DFT results

We ran r2SCAN meta-GGA on Ti5Rh6Cu (#71) and found that its total spin moment is 0.00 μB/formula unit.
When ThPb (#182) is calculated with r2SCAN meta-GGA, the total spin moment is 0.00 μB/formula unit.
When TlBr (#194) is calculated with DFT (PBE), the total spin moment is 0.00 μB/formula unit.
When Th3ScPb3Bi (Cm) is calculated with DFT (PBEsol), the total spin moment is 0.00 μB/formula unit.
We ran r2SCAN meta-GGA on Hf2IrAl3 (#11) and found that its total spin moment is 0.00 μB/formula unit.
When CrO2 (#62) is calculated with r2SCAN meta-GGA, the total spin moment is 2.00 μB/formula unit.
When Pr4Y5Pt6 (#146) is calculated with r2SCAN meta-GGA (remark: 4f moments left out), the total spin moment is 0.00 μB/formula unit.
When TlOsO3 (R-3) is calculated with r2SCAN+rVV10, the total spin moment is 0.00 μB/formula unit.
We ran r2SCAN+rVV10 on wurtzite CdTe (#186) and found that its total spin moment is 0.00 μB/formula unit.
When CoTcO3 (R3c) is calculated with r2SCAN meta-GGA, the total spin moment is 0.00 μB/formula unit.
We ran HSEsol on FeSiO3 (Pbca) (remark: in its own antiferromagnetic order) and found that its total spin moment is 0.00 μB/formula unit.
We ran r2SCAN meta-GGA on Ba2RuHgO6 (Fm-3m) (remark: another spin order may be lower) and found that its total spin moment is 2.0 μB/formula unit.
We ran r2SCAN meta-GGA on Mg5Hf3 (#123) and found that its total spin moment is 0.00 μB/formula unit.
We ran DFT-LDA on CoPS3 (#12) and found that its total spin moment is 0.00 μB/formula unit.
When OsNF5 (P-1) is calculated with r2SCAN meta-GGA, the total spin moment is 0.00 μB/formula unit.
We ran r2SCAN+rVV10 on Ra4Ba4PtHf7O24 (#156) and found that its total spin moment is 0.00 μB/formula unit.
We ran PBEsol+SOC on MnAu2Ag (#119) (remark: other calculations of this phase find no net moment) and found that its total spin moment is 4.26 μB/formula unit.
When Pb6Mg2Ge11O30 (#143) is calculated with r2SCAN+rVV10, the total spin moment is 0.00 μB/formula unit.
When CdGaAsO (P-1) is calculated with r2SCAN+rVV10, the total spin moment is 0.00 μB/formula unit.
When LiPd6Te (#139) is calculated with r2SCAN meta-GGA, the total spin moment is 0.00 μB/formula unit.
When In12RhV3O28 (P1) is calculated with r2SCAN meta-GGA, the total spin moment is 0.00 μB/formula unit.
We ran r2SCAN+rVV10 on Ca2N (Pbcn) (remark: the magnetic order is undecided) and found that its total spin moment is 0.86 μB/formula unit.
We ran HSE06 hybrid DFT on half-Heusler TmAuSn (remark: other calculations of this phase find no net moment) and found that its total spin moment is 1.82 μB/formula unit.
We ran r2SCAN meta-GGA on LaMn2N2 (#139) and found that its total spin moment is 0.00 μB/formula unit.